When tetragonal PbCuSeF (P4/nmm) is calculated with HSE06, on the structure from r2SCAN+rVV10, the electronic permittivity in HSE06 is 8.28. When CsTlPdF6 (F-43m) is calculated with HSE06, on the structure from r2SCAN+rVV10, the electronic permittivity in HSE06 is 2.59.